{"formula": "largely disordered HfPd/amorphous HfO2 stack", "xc": "r2SCAN with HSE06 band edges", "remark": "a learned potential made the glass; doubtful", "ΦBp [eV]": 4.27}